DFT results

1. terbium on SiGe(110): r2SCAN with HSE06 band edges (remark: 4f levels left out) n-type barrier height 0.55 eV, p-type barrier height 0.49 eV
2. lanthanum monoselenide (100)/yttrium platinum antimonide (100): r2SCAN+rVV10 with HSE06 band edges (remark: this method failed a lab check: a barrier's change between two metals on one substrate) n-type barrier height 0.49 eV, p-type barrier height 0.15 eV
3. AuCu3 on SiGe(001): r2SCAN with HSE06 band edges (remark: this method failed its lab check) n-type barrier height 0.67 eV, p-type barrier height 0.37 eV
4. scandium monosulfide (100)/Sb2AsS2(20-1): r2SCAN+rVV10 with HSE06 band edges (remark: this method failed a lab check: a barrier's change between two metals on one substrate) n-type barrier height 0.0192 eV, p-type barrier height 0.587 eV
5. Zr5Ge3 on 6H-SiC(0001): r2SCAN with HSE06 band edges (remark: this method failed its lab check) n-type barrier height 0.75 eV, p-type barrier height 2.15 eV
6. YRh2(111)/trigonal lanthanum oxide (0001): r2SCAN+rVV10 with HSE06 band edges (remark: this method failed a lab check: a barrier's change between two metals on one substrate) n-type barrier height 1.51 eV, p-type barrier height 3.76 eV
7. I4/mcm TiSb2(112) on I4/mcm KInTe2(211): r2SCAN+rVV10 with HSE06 band edges (remark: this method failed a lab check: a barrier's change between two metals on one substrate) n-type barrier height 0.43 eV, p-type barrier height 1.18 eV
8. YPt2(110)/boron phosphide (110): r2SCAN+rVV10 with HSE06 band edges (remark: this method failed a lab check: a barrier's change between two metals on one substrate) n-type barrier height 1.38 eV, p-type barrier height 0.57 eV
9. Pm-3m Ti3AlN(110) on P21/c SrBiO3(010): r2SCAN+rVV10 with HSE06 band edges (remark: this method failed a lab check: a barrier's change between two metals on one substrate) n-type barrier height -0.20 eV, p-type barrier height 1.29 eV
10. Im-3m V(110) on C2/c MgGeO3(11-1): r2SCAN+rVV10 with HSE06 band edges (remark: this method failed a lab check: a barrier's change between two metals on one substrate) n-type barrier height 0.24 eV, p-type barrier height 4.34 eV
11. a-SiO1.45N0.36/indium arsenide stack: r2SCAN with hybrid band edges (remark: a learned potential made the glass; this method failed its lab check) electron tunneling barrier 4.679 eV, hole tunneling barrier 2.483 eV
12. silver(100)/thallium monoselenide (110), coincidence cell 3: r2SCAN+rVV10 with HSE06 band edges (remark: this method failed a lab check: a barrier's change between two metals on one substrate) n-type barrier height 0.258 eV, p-type barrier height 0.265 eV